Simulation summary

r2SCAN+rVV10 gives a film of Re(0001) on Ta-ended TaB2(0001) (remark: this method failed its lab check) an interfacial work of separation of 5.84 J/m2, a work of adhesion (capped at twice the metal surface energy) of 5.84 J/m2 and a Young contact angle θY of 35 deg.
r2SCAN+rVV10 predicts that trigonal GeO2(10-10) on top of orthorhombic PbZrO3(011) has an interfacial work of separation of 1.92 J/m2, a minimum interfacial distance of 1.72 Å and an interface dipole of 1.07 eV.
r2SCAN+rVV10 gives a film of Y(0001) on MgO(001) (remark: this method failed its lab check) an interfacial work of separation of 0.89 J/m2, a work of adhesion (capped at twice the metal surface energy) of 0.89 J/m2 and a Young contact angle θY of 105 deg.
r2SCAN+rVV10 predicts that P4/mmm TiAl(110) on P63/mmc BaAgP(10-10) (remark: this method failed a lab check: work of separation) has an interfacial work of separation of 1.25 J/m2.
r2SCAN+rVV10 gives fcc Pt(111) on top of monoclinic V2O5(001) (remark: this method failed a lab check: work of separation) an interfacial work of separation of 0.712 J/m2.
r2SCAN+rVV10 predicts that tetragonal TiAl3(101) on top of hexagonal InN(0001)A (remark: this method failed a lab check: work of separation) has an interfacial work of separation of 3.15 J/m2.
r2SCAN+rVV10 gives I4/mcm W2B(101) on P42/mnm MoO2(101) an interfacial work of separation of 3.78 J/m2 and a minimum interfacial distance of 1.92 Å.
r2SCAN+rVV10 predicts that tetragonal Hf3Ge2(111) on top of tetragonal NbAs(101) has an interfacial work of separation of 3.48 J/m2, a minimum interfacial distance of 2.51 Å and a contact potential difference of -0.518 eV.
r2SCAN+rVV10 gives F-43m GaAs(110) on F-43m AlAs(110) an interfacial work of separation of 1.83 J/m2, a minimum interfacial distance of 2.45 Å and an interface dipole of 0.0765 eV.
r2SCAN+rVV10 gives tetragonal CdZnTe2(100) [zincblende (110)] on top of monoclinic PbTi3O7(100) an interfacial work of separation of 0.29 J/m2, a minimum interfacial distance of 2.26 Å and an interface dipole of 0.83 eV.
r2SCAN+rVV10 predicts that tetragonal Cu2HgGeS4(110) on top of rhombohedral RbHoS2(10-11) has an interfacial work of separation of 0.626 J/m2, a minimum interfacial distance of 2.16 Å and an interface dipole of 2.05 eV.
r2SCAN+rVV10 gives double-layer As a work of adhesion of 0.211 J/m2, a shear stiffness Ks of 10.1 GPa/nm and a spacing between the closest atomic planes of the two layers of 3.366 Å.